{"compound": "Li2LaAlO4", "space_group": "I-42m", "method": "DFT-r2SCAN", "cell volume per atom [A^3/atom]": 11.2}
{"compound": "hexagonal gallium sesquisulfide", "method": "r2SCAN shifted to the HSE06 gap", "refractive index extrapolated to infinite wavelength": 2.34, "electronic contribution to the dielectric constant": 5.48, "real part of the complex refractive index at 589 nm": 2.45, "optical anisotropy Δn in the long-wavelength limit": 0.010, "birefringence (λ = 589 nm)": 0.014, "Abbe value": 16, "measured": "Ga2S3 (β, monoclinic, Cc): size of the birefringence = 0.0239 (single crystal); Ga2S3 (γ, F-43m): electronic permittivity = 5.8 (298 K, infrared reflectivity)"}